With r2SCAN, we obtain for the 237Np Mössbauer spectrum of NpScSr2O6 (#14) an isomer shift at Np nuclei (NpAl2 standard) of -40 mm/s.